* Ba-Au-Zn compound BaAu<sub>2</sub>Zn<sub>2</sub> (P4/nmm, tetragonal): r²SCAN+rVV10 volume of the unit cell 222.1 Å³, number of formula units Z 2
* Ag<sub>3</sub>SbO<sub>4</sub> (P-43n, cubic): r2SCAN meta-GGA unit cell volume 246.6 Å³, number of atoms in the cell 16
* calcite (calcium carbonate): PBE+D3 cell volume (hexagonal axes) 373.6 Å³, number of atoms in the cell 30
* Cs-K-Mg-Pb compound CsKMgPb (Ama2, orthorhombic): r²SCAN-L unit cell volume (16 atoms) 711.0 Å³
* Ta-W-Mo-Co compound TaW<sub>2</sub>MoCo<sub>2</sub> (Fmm2, orthorhombic): SevenNet-l3i5 (machine-learned potential) unit-cell volume 347.7 Å³, number of formula units Z 4
* cesium thallium chloride (Cs<sub>3</sub>Tl<sub>2</sub>Cl<sub>5</sub>) (P4/mmm, tetragonal): PET-MAD-S 1.6 (machine-learned potential) unit cell volume 324.4 Å³, number of formula units Z 1
* C<sub>2</sub>N<sub>2</sub>Te (Cmce, orthorhombic): rVV10 unit cell volume (40 atoms) 873.2 Å³
* BiSeCl (Pnma): DFT (PBE) (remark: doubtful: this method may have relaxed the cell to another structure than the given one) cell volume V (Z = 4) 418.2 Å³
* KP3 (P1): LAK unit cell volume (Z = 6) 682.3 Å³, volume per atom 28.43 Å³
* Na-Au-Bi compound Na<sub>5</sub>AuBi<sub>2</sub> (P-6m2, hexagonal): r²SCAN+rVV10 unit cell volume (Z = 1) 220.4 Å³
* sodium gallium rhodium oxide (Na<sub>3</sub>Ga<sub>2</sub>RhO<sub>6</sub>) (C2/m, monoclinic): r2SCAN meta-GGA volume of the unit cell (Z = 2) 249.1 Å³
* Mg-Gd-Cu compound MgGdCu<sub>2</sub> (Fm-3m, cubic): HISS unit-cell volume 307.5 Å³, number of formula units Z 4
* cubic spinel zinc gallate: r2SCAN meta-GGA cell volume V (Z = 8) 577.9 Å³
* Cs2ZrSe3 (Cmcm): r²SCAN+rVV10 volume of the unit cell 883.4 Å³, number of atoms in the cell 24
* silver manganese nitride (AgMn<sub>31</sub>N<sub>32</sub>) (I4/mmm, tetragonal): r2SCAN meta-GGA unit cell volume 1189 Å³, number of formula units Z 2
* HfMoZrTiO<sub>8</sub> (P2, monoclinic): PET-OMat-S (machine-learned potential) conventional cell volume 161.8 Å³, number of formula units Z 1, volume per atom 13.49 Å³
* chalcopyrite cadmium silicon arsenide: HSE06 hybrid DFT conventional cell volume (Z = 4) 382.8 Å³
* Rb<sub>2</sub>PdF<sub>3</sub>Cl (Amm2, orthorhombic): mBEEF conventional cell volume 326.5 Å³, number of atoms in the cell 14, volume per atom 23.32 Å³
* CuAu-ordered Ga<sub>2</sub>PAs (P-4m2, tetragonal): PET-MAD-S 1.6+D3(BJ) (machine-learned potential) cell volume V 84.63 Å³, number of formula units Z 1
* stishovite (silica) (P4<sub>2</sub>/mnm, tetragonal): DFT (PBE) unit-cell volume 48.28 Å³, number of formula units Z 2
* HfSe<sub>2</sub>Cl<sub>2</sub> (P-1, triclinic): HSE06+D3 cell volume V (10 atoms) 256.0 Å³, volume per atom 25.60 Å³
* Ag<sub>2</sub>HgGeTe<sub>3</sub>S (Cm, monoclinic): r²SCAN+rVV10 volume of the unit cell 463.4 Å³, number of formula units Z 2
* calcium titanium nitride (Ca<sub>4</sub>TiN<sub>4</sub>) (P-1, triclinic): r²SCAN+rVV10 unit cell volume (Z = 2) 279.5 Å³, volume per atom 15.53 Å³
* hexagonal Nb<sub>5</sub>Ge<sub>3</sub>: r2SCAN meta-GGA cell volume (Z = 2) 270.7 Å³
* cadmium antimonide (CdSb<sub>2</sub>) (Pna2<sub>1</sub>, orthorhombic): r2SCAN meta-GGA conventional cell volume 432.1 Å³, number of formula units Z 4
* Be<sub>2</sub>TeSe (P-4m2, tetragonal): GFN1-xTB (tight binding) volume of the conventional unit cell 77.23 Å³, number of formula units Z 1
* Co-Ni-Zn compound CoNi<sub>2</sub>Zn (P4/mmm, tetragonal): MS-B86bl conventional cell volume 44.49 Å³, number of formula units Z 1
* yttrium aluminum sulfide (Y<sub>6</sub>AlS<sub>5</sub>) (C2/m, monoclinic): r2SCAN meta-GGA cell volume 533.8 Å³, number of formula units Z 2
* Li3NbO4 (P21/m): r²SCAN+rVV10 unit-cell volume (Z = 2) 150.7 Å³, volume per atom 9.420 Å³
* chromium titanium hafnium nitride (CrTiHfN<sub>3</sub>) (I4mm, tetragonal): DFT (PBEsol) volume of the unit cell (12 atoms) 119.3 Å³, volume per atom 9.939 Å³
* tin lead selenide (SnPb<sub>3</sub>Se<sub>4</sub>) (Pm-3m, cubic): PET-OMAD-S (machine-learned potential) volume of the conventional unit cell (Z = 1) 223.6 Å³, volume per atom 27.94 Å³
* SrAcMgAsO<sub>6</sub> (P4/nmm, tetragonal): r2SCAN meta-GGA unit cell volume 237.2 Å³, number of formula units Z 2, volume per atom 11.86 Å³